DFT results

r2SCAN+U gives CuFeP2O7 (P1) a vib. entropy (50 K) of 19 J/(mol K), a vib. entropy (100 K) of 57 J/(mol K), a vib. entropy (200 K) of 135 J/(mol K), a vib. entropy (298 K) of 200 J/(mol K), a vib. entropy (600 K) of 350 J/(mol K) and a vib. entropy (1000 K) of 478 J/(mol K).

PBEsol+DMFT predicts that Co2In3 (P-3m1) has a coefficient of the T-linear term in the electronic heat capacity of 24.100 mJ/(mol K²).